Computed values

At the r2SCAN+rVV10 level, UTl2Br6 (P-1) shows a hole mass (at 24° from the normal to the ab plane) of 5.4 m_e, a hole mass (at 15° from a) of 8.5 m_e and a hole mass (at 7° from [01−1]) of 31 m_e.

At the r2SCAN+rVV10 level, the cesium yttrium plutonium sulfide Cs$_{3}$Y$_{3}$PuS$_{8}$ (R$\bar{3}$m) shows a hole mass (in the ab plane) of 1.5 m_e and a hole mass (along c) of 10 m_e.